Calculated properties

Compound & Space group & Case & Functional & Strain energy per atom [meV atom⁻¹] & Average in-plane stress (σ$_{xx}$ + σ$_{yy}$)/2 (tensile > 0) [GPa] \\
\hline
InAl4P5 & R3m & +1% biaxial strain in the (0001) plane, other dimensions held & PET-OMAD-S (machine-learned potential) & 2.521 & 1.838 \\
trigonal CoAuCu & P3m1 & under biaxial strain of +3% in the (11-20) plane, other dimensions fixed & EAM (force field) & 24.16 & 9.057 \\